Computed values

Co2Ni5Cu2 [C2/m] was studied in r2SCAN, where its Bader partial charge averaged over Co sites equals 0.18 e, its Bader partial charge averaged over Ni sites equals -0.07 e and its Bader partial charge averaged over Cu sites equals 0.00 e. Electrons as charge carriers in SrAl2Si2O8 [P-3c1] was studied in r2SCAN + SOC, where its S (900 K, doping 1e+18 cm⁻³) equals -544 μV/K and its S (900 K, doping 1e+19 cm⁻³) equals -348 μV/K.